## TlSe-type InTlTe<sub>2</sub>
r2SCAN+rVV10 results
rms displacement along one axis at 298 K (Tl): 0.202 Å
rms displacement along one axis at 298 K (In): 0.137 Å
rms displacement along one axis at 298 K (Te): 0.131 Å